- LaAgAl3 (I-4m2): r2SCAN electric field gradient V_zz at La 4.61 ×10²¹ V/m², asymmetry parameter of the electric field gradient at La 0.00, magnitude of e²qQ/h at the La site 22.9 MHz, highest-frequency La NQR line 4.92 MHz, electric field gradient V_zz at Ag -5.64 ×10²¹ V/m², asymmetry parameter of the electric field gradient at Ag 0.00
- tetragonal Co-In-Sn compound CoInSn4 (P4/mmm): PET-OMat-S (machine-learned potential) C11 72.08 GPa, C12 52.28 GPa, C13 36.11 GPa, C33 65.35 GPa, C44 -3.28 GPa
- monoclinic yttrium tin selenide (Y5SnSe5) (C2/m): r2SCAN+rVV10 DOS at the Fermi level (SOC included) 0.20 per eV per atom
- tetragonal Mg-Pd-Ga compound Mg3Pd4Ga (I4/mmm): r2SCAN hyperbolic window width 0.00 eV, avg. Im ε_inter for λ from 800 to 2500 nm 16
- cubic lanthanum copper oxide (LaCuO3) (Pm-3m): r2SCAN DOS effective mass m_d* of the conduction band 2.1 m_0, effective DOS N_c (T = 300 K) 7.6e+19 cm^-3, splitting between the lowest CB and the next like-spin CB 1.90 eV, m_h* 0.45 m_0, m_dh* 5.4 m_0, VB effective density of states at 300 K 3.1e+20 cm^-3
- monoclinic ZnGeAsP (Cc): r2SCAN maximum longitudinal piezoelectric coefficient e_33* 0.18 C m⁻², longitudinal d_max 1.2 pC/N, largest shear piezoelectric strain coefficient 2.3 pC/N, magnitude of the piezoelectric charge constant under hydrostatic pressure 0.6 pC/N, max. longitudinal piezo voltage constant g 10.3 mV m/N, highest electromechanical coupling constant K² (thickness mode) 0.2 %
- tetragonal Hf4C3N (P4/mmm): PBEsol volume per atom 12 Å^3/atom
- tetragonal La6Ge3N2 (I4/mmm): Boltzmann equation in r2SCAN relative coherence contribution to the lattice thermal conductivity at 300 K (BTE, r2SCAN) 14.74 %, mean phonon Γ/ω (r2SCAN, 300 K) 4.5 %
- ScMn2Si2 (I4/mmm): TM density of states within about 0.2 eV of the Fermi energy 0.572 states/eV per atom, near-E_F spin polarization -0.58 %, highest spin moment of any atom 1.938 μB
- InTaOF4 (P4/mmm): HSE06 ε_∞ 2.81, lowest zone-centre optical mode frequency -85 cm^-1, max. Gamma-point phonon frequency (incl. LO/TO splitting) 779 cm^-1
- orthorhombic InGa5P2As4 (Pmm2), Sn substitutional on Ga (site 1 of 5), substitution level 1/10: r2SCAN+rVV10 (remark: doubtful: it includes the strain energy of another functional's geometry) ΔE_sub 1.7 eV
- BaBiS2F (P4/nmm), (100) surface, 4.2 Å film: HISS+SOC VBM depth below vacuum 6.8 eV
- cubic barium indium ruthenium oxide (Ba2InRuO6) (Fm-3m): r2SCAN DOS effective mass m_d* of the conduction band 3.0 m_0, effective DOS N_c (T = 300 K) 1.3e+20 cm^-3, splitting between the lowest CB and the next like-spin CB 0.20 eV, m_h* 2.6 m_0, m_dh* 3.2 m_0, VB effective density of states at 300 K 1.4e+20 cm^-3
- Ta2O5 (C2/m): GW (G0W0@r2SCAN) theoretical E_g 4.2 eV [measured: Ta2O5 (phase not stated): band gap = 4.2 eV (300 K)]
- triclinic barium titanium nitride (Ba4TiN4) (P-1), K substitutional on Ba, 2i position, fractional coordinates 0.25, 0.73, 0.46: HSE06 (-/0) thermodynamic transition level above the valence band edge 0.02 eV, (-/0) thermodynamic transition level below the conduction band edge 1.65 eV
- trigonal Sn2Sb2Te5 (P-3m1), conduction electrons: r2SCAN with spin–orbit coupling (remark: The undoped crystal's own electrons and holes change the coefficient by 10 μV/K or more up to 10²⁰ per cm³ at 300 K, up to 10²⁰ at 600 K and up to 10²¹ at 900 K, and the second set's often at heavier doping and lower temperature too. Those values, of which some even have their sign reversed, hang on the overlap, and on giving electrons and holes the same relaxation time. r2SCAN can close a real gap) absolute Seebeck coefficient S(T = 600 K) at doping level N = 1e+18 cm⁻³ 76 uV/K, absolute Seebeck coefficient S(T = 600 K) at doping level N = 1e+19 cm⁻³ 69 uV/K, absolute Seebeck coefficient S(T = 600 K) at doping level N = 1e+20 cm⁻³ -24 uV/K, absolute Seebeck coefficient S(T = 600 K) at doping level N = 1e+21 cm⁻³ -69 uV/K